First-principles data

K2ScNpSe4 (space group P2/m, #10) by r2SCAN+rVV10 → nearest neighbours (Sc–Se) 2.76 Å, nearest neighbours (Np–Se) 2.92 Å, nearest neighbours (K–Se) 3.21 Å
CsHoZnTe3 (space group Cmcm, #63) by r2SCAN+rVV10 → energy of formation -1.30 eV per atom
TiGe2O6 (space group C2/c), at 600 K by r2SCAN → cubic forces at classical thermal displacements percent of harmonic 20, four phonon percent of heat carrying phonons scattering 42, tunnelling percent of conductivity 40
SrMg2Cu2 (space group I4/mmm, #139) by r2SCAN → colour CIELAB (L*) 91, colour CIELAB (a*) -3, colour CIELAB (b*) 13, colour CIELAB (C*) 13
MgInAlTe4 (space group I-4), Mg vacancy by r2SCAN+rVV10 with HSE06 band edges (remark: further charges may be stable) → emission width at 300 K (electron capture at charge -1) 0.31 eV
Ag6SbF12 (space group R-3, #148) by r2SCAN → site moments (Ag) 0.11 μB
Cs2CePmSe4 (space group P2/m, #10) by r2SCAN+rVV10 shifted to the HSE06 gap → refractive index at long wavelengths 2.10, electronic permittivity 4.41, refractive index at 589 nm 2.17, birefringence at long wavelengths 0.071, birefringence at 589 nm 0.086, onset of direct absorption at 1 per μm 3.01 eV
Ba2EuCaMg2 (space group I4/mmm, #139) by PBEsol (remark: not the ground state) → density 3.610 g/cm³, mean distance to the nearest neighbour 3.621 Å, lattice constant a 5.951 Å, lattice constant c 26.78 Å, mean distance from Ba to its 8 nearest neighbours 3.727 Å, mean distance from Eu to its 8 nearest neighbours 3.719 Å
leonardsenite (MgAlF5·2H2O) by HSE06 → calculated least direct gap 8.35 eV, calculated band gap with spin-orbit coupling 8.23 eV
hexagonal FeInO3 (space group P63/mmc), (10-10) surface, ending in FeO2 over In2O2 by r2SCAN+U → surface energy 1.22 J/m²
Pb2Bi2Se5 (space group P-3m1, #164) by r2SCAN with spin–orbit coupling (remark: The undoped crystal's own electrons and holes change the coefficient by 10 μV/K or more up to 10¹⁸ per cm³ at 300 K, up to 10¹⁹ at 600 K and up to 10²⁰ at 900 K, and the second set's often at heavier doping and lower temperature too. Those values hang on the gap, and on giving electrons and holes the same relaxation time. r2SCAN usually makes a gap too narrow. HSE06 gives these bands a gap of 0.30 eV) → undoped Seebeck coefficient (300 K) -81 μV/K
Sr2Ru3O10 (space group P-1) by r2SCAN shifted to the HSE06 gap → refractive index at long wavelengths 2.79, electronic permittivity 7.76, refractive index at 589 nm 3.27, birefringence at long wavelengths 0.313, birefringence at 589 nm 0.544, onset of direct absorption at 1 per μm 1.72 eV
SrIr6In6 (space group Immm, #71) by r2SCAN → states at Fermi level with spin-orbit coupling 0.68 per eV per atom
Ru2RhPt (space group P4mm) by r2SCAN → wavelength (dip in reflectance) 400 nm, reflectance (dip in reflectance) 73 %
CdIBr2 (space group P-1, #2) by r2SCAN+rVV10 shifted to the HSE06 gap → calculated onset above band gap 0.04 eV, onset of direct absorption at 10 per μm 4.62 eV, direct absorption at 589 nm 1.5 per μm, efficiency of an ideal solar cell 0.5 μm thick by direct absorption 21.8 %
BiGaAl2Se6 (space group C2/c, #15) by r2SCAN with spin–orbit coupling → r2SCAN gap with the coupling 1.60 eV
RhGa on top of α-Ga2O3(11-20) by r2SCAN with HSE06 band edges (remark: this method failed its lab check) → electron barrier 0.94 eV, hole barrier 3.68 eV
RbHPo (space group Amm2, #38) by r2SCAN+rVV10 → states at the Fermi level 0.47 per eV per atom
bixbyite In2O3, Si-vacancy pair (Si_In–v_In) by HSE06 (remark: shallow levels aren't counted) → lowest stable charge -2 e
Cs4H2BrF (space group Imma, #74) by r2SCAN with spin–orbit coupling → valence spin splitting 0.00 meV, valence spin splitting coefficient α 0.00 eV Å, conduction spin splitting 0.00 meV, conduction spin splitting coefficient α 0.00 eV Å
Ba2LaTaO6 (space group C2/m, #12) by HSE06+BSE (remark: doubtful) → binding energy of the lowest direct exciton 0.605 eV, refractive index at 589 nm with excitons 2.187
(10-10) ZrAgAl surface (space group P-62m, #189), 5.9 Å thick by PBEsol → work function 3.88 eV
Zr3VC4 (space group Cmmm, #65) by PBEsol → density of states within about 0.2 eV of the Fermi level 0.351 states/eV per atom, shear modulus (Hill average) 176.7 GPa, Young's modulus (Hill average) 428.5 GPa, Poisson's ratio (Hill average) 0.213, longitudinal speed of sound in a polycrystal 8.561 km/s, transverse speed of sound in a polycrystal 5.170 km/s
Sc3Ag3Sb4 (space group I-43d, #220) by r2SCAN → volume 22.6 Å³ per atom
Rb2GdYO4 (space group P-3m1, #164) by r2SCAN → field gradient Vzz (Rb) -12.5 ×10²¹ V/m², field gradient's asymmetry (Rb) 0.00, quadrupole coupling size (Rb) 40.4 MHz, highest NQR line (Rb) 20.2 MHz, field gradient Vzz (Gd) 17.3 ×10²¹ V/m², field gradient's asymmetry (Gd) 0.00
(110) FeSb2 surface (space group Pnnm, #58), outermost layer Sb, subsurface Sb and 2 Fe by r2SCAN → moment within spheres of topmost atoms (Fe) 2.58 μB
Mn2Ti3O8 (space group C2/m, #12) by r2SCAN+U → vibrational free energy (50 K) 68 meV/atom, vibrational free energy (100 K) 66 meV/atom, vibrational free energy (200 K) 58 meV/atom, vibrational free energy (298 K) 43 meV/atom, vibrational free energy (600 K) -39 meV/atom, vibrational free energy (1000 K) -204 meV/atom
SrAg3 (space group Pnma) by PBEsol → lowest optical phonon at the zone centre (negative if imaginary) -30.09 cm⁻¹
double perovskite LiBa2ReO6 (space group Fm-3m) by r2SCAN (remark: without LO-TO splitting) → top optical phonon 812 cm⁻¹
(10-10) TiTaGaC surface (space group P63mc, #186), outermost layer Ga (out of TiTaGa), subsurface TiTa (out of TiTaGa) and 2 C by r2SCAN → surface energy 2.14 J/m²
Ba2LuReO6 (space group Fm-3m) by r2SCAN → field gradient Vzz (Ba) -0.14 ×10²¹ V/m², field gradient's asymmetry (Ba) 0.08, quadrupole coupling size (Ba) 0.790 MHz, highest NQR line (Ba) 0.395 MHz, field gradient Vzz (Lu) -0.52 ×10²¹ V/m², field gradient's asymmetry (Lu) 0.06
Ru2SbAs3 (space group Pm, #6), temperature: 600 K by r2SCAN → median free path (heat carriers) 23 nm, median speed (heat carriers) 2.6 km/s, median lifetime (heat carriers) 8.9 ps